Calculations on SnLa₄As₂ (space group I-42d) with r2SCAN+rVV10 yield a formation energy of -1.32 eV/atom.
With hybrid DFT (HSE06), we obtain for Al₄NP₂Sb (space group P3m1) a calculated band gap of 0.00 eV.
Calculations on W₅Ge₃ (space group I4/mcm) with DFT (r2SCAN) yield a mean on site force constant (W) of 198 N/m and a mean on site force constant (Ge) of 209 N/m.
With r2SCAN+U, we obtain for Na₂CaVO₉P₂ (space group Pnma) a mean phonon frequency (Na) of 202 cm-1, a mean phonon frequency (Ca) of 204 cm-1, a mean phonon frequency (V) of 325 cm-1, a mean phonon frequency (P) of 645 cm-1 and a mean phonon frequency (O) of 500 cm-1.
With r2SCAN+rVV10, we obtain for Ag₃Pr₂CsTe₅ (space group Cmcm) a nearest neighbours (Ag–Te) of 2.78 Å, a nearest neighbours (Pr–Te) of 3.15 Å and a nearest neighbours (Cs–Te) of 3.79 Å.
With DFT (r2SCAN), we obtain for IrNi₁₁ (space group P-62m) a density of 10.62 g/cm³, an energy above competing phases of 42 meV/atom, a cohesive energy of 4.82 eV/atom and a states at Fermi level of 1.46 per eV per atom.
Calculations on C₁₀H₁₇BN₄O₅ (space group P2₁) with r2SCAN+rVV10 yield an energy above hull of 252 meV/atom, a cohesive energy of 4.61 eV/atom and a density of 1.49 g/cm³.
With DFT (r2SCAN), we obtain for InGa2N3 (space group Cmc21) a calculated non-polar reference's band gap of 1.04 eV.
Calculations on Pd8CuAg2 (space group C2/m) with DFT (r2SCAN) yield a states at the Fermi level of 0.96 per eV per atom.
With DFT (r2SCAN), we obtain for ZnPd₇Sr₂P₃ (space group I-4m2) an elastic constant (C11) of 177 GPa, an elastic constant (C12) of 74.1 GPa, an elastic constant (C13) of 101 GPa, an elastic constant (C33) of 183 GPa, an elastic constant (C44) of 55.5 GPa and an elastic constant (C66) of 30.6 GPa.
Calculations on Pt₁₂Ni₆Fe (space group R-3) with DFT (r2SCAN) yield a field gradient Vzz (Fe) of 0.17 ×10²¹ V/m², a field gradient's asymmetry (Fe) of 0.00, a field gradient Vzz (Ni) of -2.98 ×10²¹ V/m², a field gradient's asymmetry (Ni) of 0.82, a quadrupole coupling size (Ni) of 11.7 MHz and a highest NQR line (Ni) of 6.45 MHz.
With hybrid DFT (HSE06), we obtain for Co₂YP₂ (space group I4/mmm) (biaxially strained by -0.8% in the (100) plane) a net magnetic moment of 0.36 μB/atom.